Simulation summary

When GaPdF$_7$ (C222$_1$) is calculated with r2SCAN+rVV10, the total spin moment per formula unit is 0.00 μB.